DFT results

LDA run on hexagonal BiHgK (No. 187) finished: magnetic moment = 0.00 μB/formula unit
PBE run on monoclinic CuFe₂Ni (No. 8) (remark: another spin order may be lower) finished: magnetic moment = 5.42 μB/formula unit
r2SCAN run on KFe2BiAs (I4mm) (remark: another spin order may be lower) finished: magnetic moment = 4.20 μB/formula unit
r2SCAN+rVV10 run on Cs3ZnCl5 (I4/mcm) finished: magnetic moment = 0.00 μB/formula unit
r2SCAN run on trigonal Ga₃Ni₂ (No. 164) finished: magnetic moment = 0.00 μB/formula unit
r2SCAN run on MnP-type AsMo finished: magnetic moment = 0.00 μB/formula unit
r2SCAN run on TiMoCN (P-3m1) (remark: another spin order may be lower) finished: magnetic moment = 0.97 μB/formula unit
r2SCAN run on tetragonal Co₂NiW (No. 119) (remark: another spin order may be lower) finished: magnetic moment = 2.33 μB/formula unit